Th7Ni3 (P63mc)
functional: DFT (r2SCAN)
conventional cell volume (20 atoms): 518.0 Å³

rhombohedral BrPb$_{2}$Sb (R$\bar{3}$m, No. 166)
functional: DFT (r2SCAN)
conventional cell volume (hexagonal axes): 406.4 Å³
number of atoms in the cell: 12